Simulation summary

r2SCAN+rVV10 run on Tl3BS3 (space group P21/m, No. 11) finished: total magnetic moment per formula unit = 0.00 μB
rev-vdW-DF2 run on L10 NiFe finished: total magnetic moment per formula unit = 3.09 μB
r2SCAN+rVV10 run on CuHf2Ge3Te (space group P4/nmm, No. 129) finished: total magnetic moment per formula unit = 0.00 μB
PW91 run on VTiO4 (space group I-4m2, No. 119) finished: total magnetic moment per formula unit = 1.00 μB
r2SCAN+rVV10 run on HoTlTe2 (space group R-3m, No. 166) (remark: 4f moments left out) finished: total magnetic moment per formula unit = 0.00 μB
r2SCAN run on PtMn3 (space group Pm-3m, No. 221) (remark: not the ground state) finished: total magnetic moment per formula unit = 12.25 μB
r2SCAN run on U2Ba2O7 (space group Fd-3m, No. 227) finished: total magnetic moment per formula unit = 0.00 μB
PBEsol run on AlNi2Sc (space group Fm-3m, No. 225) finished: total magnetic moment per formula unit = 0.00 μB
r2SCAN+rVV10 run on HfSe6(P2Se6) (space group P1) finished: total magnetic moment per formula unit = 0.00 μB
r2SCAN run on iron monotelluride (FeTe) (space group P2/c, No. 13) finished: total magnetic moment per formula unit = 0.00 μB
r2SCAN run on Mn4N3 (space group C2/c) finished: total magnetic moment per formula unit = 0.00 μB
LDA run on VCdO3 (space group Cmcm, No. 63) (remark: other calculations of this phase find no net moment) finished: total magnetic moment per formula unit = 0.95 μB
r2SCAN+rVV10 run on Bi3Te3BrCl2 (space group P31m, No. 157) finished: total magnetic moment per formula unit = 0.00 μB
r2SCAN+rVV10 run on SrCa2Al2O6 (space group R-3m) finished: total magnetic moment per formula unit = 0.00 μB
r2SCAN run on VSnS4 (space group P2/m) (remark: not the ground state) finished: total magnetic moment per formula unit = 0.00 μB
r2SCAN run on Zr2GeN4 (space group P2/m) finished: total magnetic moment per formula unit = 0.00 μB
PBEsol run on ZnMn6GeC2 (space group P4/mmm, No. 123) (remark: another spin order may be lower) finished: total magnetic moment per formula unit = 8.60 μB
r2SCAN run on PbTcO3 (space group Imma) finished: total magnetic moment per formula unit = 0.00 μB
r2SCAN run on Al2Be2Cu2Co3 (space group I4/mmm, No. 139) (remark: the magnetic order is undecided) finished: total magnetic moment per formula unit = 0.00 μB
r2SCAN0 run on inverse spinel magnesium ferrite (space group Imma, No. 74) finished: total magnetic moment per formula unit = 0.00 μB
r2SCAN run on Nb2LaRb2O7Cl (space group P4/mmm, No. 123) finished: total magnetic moment per formula unit = 0.00 μB
PBEsol run on TiWMoHfO8 (space group Pm, No. 6) (remark: another spin order may be lower) finished: total magnetic moment per formula unit = 1.69 μB
r2SCAN run on columbite nickel(II) niobate (remark: the magnetic order is undecided) finished: total magnetic moment per formula unit = 2.00 μB
PBEsol run on Pd5MgTe (space group P4/mmm, No. 123) finished: total magnetic moment per formula unit = 0.00 μB